First-principles data

formula; symmetry; theory; result
PbPdCl₆; R3̄m; r2SCAN; "unit cell volume (hexagonal axes) 689.3 Å³; number of atoms in the cell 24; volume per atom 28.72 Å³"
PtFe₃Hf₄; P4/mmm; r2SCAN; "unit cell volume 127.6 Å³; number of formula units Z 1"
rutile tin dioxide; -; BEEF-vdW; "unit cell volume (Z = 2) 76.24 Å³; volume per atom 12.71 Å³"
cesium titanium iodide; Fm3̄m; r²SCAN+rVV10; "unit cell volume 1487 Å³; number of formula units Z 4; volume per atom 41.31 Å³"
Mg₅Se₄S; Immm; HSE06; "unit cell volume 397.0 Å³; number of formula units Z 2; volume per atom 19.85 Å³"
PdNiY₂Si; Imm2; PET-OMat-S (machine-learned potential); "unit cell volume 191.7 Å³; number of formula units Z 2; volume per atom 19.17 Å³"
ordered In₀.₅Al₀.₅Sb; F4̄3m; PET-OMAD-S (machine-learned potential); "unit cell volume (64 atoms) 2033 Å³; volume per atom 31.76 Å³"
PuRbGeTe₃; P2₁/m; r²SCAN+rVV10; "unit cell volume 448.6 Å³; number of atoms in the cell 12"
Sn₄Mg₇Ca₃; C2/m; r2SCAN; unit cell volume (Z = 2) 722.4 Å³
AlNi₁₆Co₆Lu₆; Fm3̄m; r2SCAN; "unit cell volume 1569 Å³; number of formula units Z 4; volume per atom 13.53 Å³"
Al₄PtRh₃; Pmmm; r2SCAN; "unit cell volume (8 atoms) 108.2 Å³; volume per atom 13.52 Å³"
C3H12BN; R3m; r²SCAN+rVV10; "unit cell volume (hexagonal axes) 388.1 Å³; number of atoms in the cell 51"
GaSrBO₄; Pnma; PBEsol; "unit cell volume (Z = 4) 324.2 Å³; volume per atom 11.58 Å³"
RbAuS3; C2/m; r²SCAN+rVV10; "unit cell volume 572.4 Å³; number of formula units Z 4"
Mg₆SeS₅; P6̄2m; PBEsol; "unit cell volume (12 atoms) 215.4 Å³; volume per atom 17.95 Å³"
InAlSeS2; Cmc21; HSE06+D3; "unit cell volume 447.6 Å³; number of atoms in the cell 20; volume per atom 22.38 Å³"
MoV; Cmmm; r²SCAN+D3(BJ)-ATM; unit cell volume (Z = 2) 57.12 Å³
MgHfZrCN2; P3m1; r2SCAN; unit cell volume (6 atoms) 71.22 Å³
Sr2HgI4; R-3m; vdW-DF2; "unit cell volume (hexagonal axes) 1052 Å³; number of formula units Z 3"
Ti2V2Mo6ZnGe3C8; Cm; r2SCAN; unit cell volume (Z = 4) 1032 Å³
NiYGe₂; Cmcm; r2SCAN; "unit cell volume 281.4 Å³; number of atoms in the cell 16"
Rh₂Zr₆Hf; C2/m; r2SCAN; "unit cell volume 366.1 Å³; number of atoms in the cell 18"
Nb₂CaSrB₈; Immm; r2SCAN; "unit cell volume 260.2 Å³; number of formula units Z 2; volume per atom 10.84 Å³"
LuSbO3; R3m; r2SCAN; "unit cell volume (hexagonal axes, 15 atoms) 251.5 Å³; volume per atom 16.77 Å³"